CaIr$_{4}$Bi$_{12}$ (space group Im$\bar{3}$, cubic) by r2SCAN+rVV10 -> NN Ir–Bi separation 2.73 Å, NN Ca–Bi separation 3.61 Å